Task: estimate the r2SCAN meta-GGA result for PdCd in #123.
Answer: cell volume (Z = 1) 34.11 Å³ and volume per atom 17.05 Å³

Task: estimate the PW91 result for ordered ZnS0.5Se0.5 in #115.
Answer: cell volume (4 atoms) 86.84 Å³ and volume per atom 21.71 Å³

Task: estimate the r2SCAN meta-GGA result for TiZr3Ga2 in #42.
Answer: unit-cell volume 464.9 Å³ and number of formula units Z 4

Task: estimate the DFT (PBEsol) result for SbAsTa2O8 in #1.
Answer: volume of the unit cell (12 atoms) 156.1 Å³

Q: What does DFT (PBEsol) give for ordered Hg0.25Zn0.75S0.75Te0.25 in #156?
A: The cell volume V is 182.4 Å³, the number of atoms in the cell is 8 and the volume per atom is 22.80 Å³.

Q: What does DFT (PBE) give for ZrTiNbN3 in #44?
A: The unit cell volume (12 atoms) is 130.5 Å³.

Q: What does DFT (PBEsol) give for La10MgCd in I4/mmm?
A: The volume of the conventional unit cell is 773.3 Å³, the number of atoms in the cell is 24 and the volume per atom is 32.22 Å³.

Task: estimate the PET-MAD-S 1.6+D3(BJ) (machine-learned potential) result for demicheleite-(Br) (bismuth thiobromide).
Answer: volume of the conventional unit cell 329.9 Å³, number of formula units Z 4 and volume per atom 27.49 Å³

Q: What does SevenNet-0 (machine-learned potential) give for SmMn2Sn2 in I4/mmm (remark: not the ground state)?
A: The conventional cell volume (10 atoms) is 220.4 Å³.

Task: estimate the r2SCAN meta-GGA result for Hf5Co2Pt in I4/mcm.
Answer: unit cell volume (32 atoms) 575.7 Å³ and volume per atom 17.99 Å³

Task: estimate the DFT (PBEsol) result for InNiSb in #216.
Answer: unit cell volume (12 atoms) 236.7 Å³

Task: estimate the DFT (PBEsol) result for Hf2CrMn in #225.
Answer: unit-cell volume (Z = 4) 254.3 Å³

Q: What does HSEsol+SOC give for IrPdCuGa in F-43m?
A: The unit-cell volume (16 atoms) is 210.4 Å³ and the volume per atom is 13.15 Å³.

Task: estimate the r2SCAN meta-GGA result for AgAlTi2O6 in #12.
Answer: volume of the conventional unit cell 1738 Å³ and number of atoms in the cell 160

Task: estimate the HSE12s result for La3N2S in #164.
Answer: cell volume 123.0 Å³ and number of formula units Z 1

Q: What does r2SCAN meta-GGA give for Ge2Ta2O9 in C2/c?
A: The cell volume V is 552.2 Å³ and the number of formula units Z is 4.

Q: What does r2SCAN meta-GGA give for MgTiCu2 in Fm-3m?
A: The unit cell volume is 229.9 Å³ and the number of formula units Z is 4.

Task: estimate the DFT-LDA result for Ga2BiAsO8 in #65.
Answer: volume of the conventional unit cell 253.3 Å³, number of formula units Z 2 and volume per atom 10.55 Å³

Task: estimate the RPBE result for cubic calcium ruthenium trioxide.
Answer: cell volume 62.07 Å³ and number of atoms in the cell 5

Task: estimate the r2SCAN+D3(BJ) result for Ca2Rh3Mg in R-3m.
Answer: unit-cell volume (hexagonal axes) 326.5 Å³ and number of atoms in the cell 18

Q: What does BLYP give for inverse spinel cupric ferrite in #74?
A: The unit cell volume is 310.0 Å³ and the number of formula units Z is 4.

Task: estimate the r2SCAN meta-GGA result for lithium hexafluorophosphate in #148.
Answer: unit cell volume (hexagonal axes) 256.3 Å³, number of atoms in the cell 24 and volume per atom 10.68 Å³

Q: What does DFT (PBEsol) give for KLaC2O6 in #31?
A: The cell volume (Z = 2) is 271.3 Å³.

Q: What does PET-OMat-S (machine-learned potential) give for Zintl phase sodium thallide?
A: The unit cell volume (Z = 8) is 448.7 Å³.

Q: What does r2SCAN+D3(BJ) give for platinum(IV) selenide in #12?
A: The conventional cell volume (12 atoms) is 262.1 Å³.

Q: What does r2SCAN+rVV10 give for barium ozonide in #12?
A: The unit cell volume (14 atoms) is 204.7 Å³.

Q: What does DFT (PBE) give for bcc molybdenum?
A: The cell volume is 31.56 Å³, the number of atoms in the cell is 2 and the volume per atom is 15.78 Å³.

Q: What does PET-OMat-S (machine-learned potential) give for CaCo2BP in #107?
A: The unit cell volume is 136.5 Å³ and the number of atoms in the cell is 10.

Q: What does SevenNet-l3i5+D3(BJ) (machine-learned potential) give for NiSi3P4 in #121?
A: The cell volume V is 273.9 Å³ and the number of formula units Z is 2.

Q: What does PET-OMATPES (a learned potential that was trained on r2SCAN), at its own relaxed structure and not DFT's give for B11 ZrAg?
A: The cell volume V is 80.12 Å³, the number of formula units Z is 2 and the volume per atom is 20.03 Å³.

Q: What does optB88-vdW give for ZrTi2Te6 in #162?
A: The unit cell volume is 257.7 Å³, the number of atoms in the cell is 9 and the volume per atom is 28.64 Å³.

Task: estimate the r2SCAN meta-GGA result for Ga2Al2N3Sb in #8.
Answer: unit cell volume (16 atoms) 268.0 Å³